First-principles data

trigonal Zr2PdCu3Al2 (space group P3m1) by EAM (force field) => volume of the conventional unit cell 131.8 Å³, number of formula units Z 1